{"compound": "Ta5MoSi8", "space_group": "Amm2", "method": "GGA-PBEsol", "unit cell volume [Å³]": 412.5, "number of atoms in the cell": 28}
{"compound": "AgTaS3", "space_group": "No. 63", "method": "r²SCAN", "conventional cell volume [Å³]": 372.6, "number of atoms in the cell": 20, "volume per atom [Å³]": 18.63}
{"compound": "Bi2Sb3P3", "space_group": "No. 2", "method": "r2SCAN+rVV10", "volume of the unit cell [Å³]": 1826, "number of formula units Z": 8}
{"compound": "LaZnN", "space_group": "No. 131", "method": "BEEF-vdW", "unit cell volume (6 atoms) [Å³]": 113.0}
{"compound": "TaCu2", "space_group": "No. 139", "method": "GGA-PBEsol", "unit cell volume [Å³]": 80.93, "number of formula units Z": 2}
{"compound": "LuScZnIn", "space_group": "I4/mmm", "method": "r2SCAN+D3(BJ)-ATM", "volume of the conventional unit cell [Å³]": 338.7, "number of atoms in the cell": 16, "volume per atom [Å³]": 21.17}
{"compound": "B2 ScMg", "space_group": "Pm-3m", "method": "SCAN", "volume of the unit cell (Z = 1) [Å³]": 46.37, "volume per atom [Å³]": 23.18}
{"compound": "Nb7Si", "space_group": "I4/mmm", "method": "MS2", "cell volume [Å³]": 279.7, "number of atoms in the cell": 16}
{"compound": "LaCdIn", "space_group": "No. 186", "method": "GGA-PBEsol", "unit cell volume (Z = 2) [Å³]": 160.8}
{"compound": "Y3ScAu2", "space_group": "No. 26", "method": "r²SCAN", "volume of the unit cell [Å³]": 302.5, "number of atoms in the cell": 12}
{"compound": "Ba2MgH6", "space_group": "No. 164", "method": "HSE", "conventional cell volume (Z = 1) [Å³]": 125.7, "volume per atom [Å³]": 13.97}
{"compound": "Sr3PbBa2B2N6", "space_group": "No. 107", "method": "r²SCAN", "conventional cell volume [Å³]": 532.4, "number of formula units Z": 2}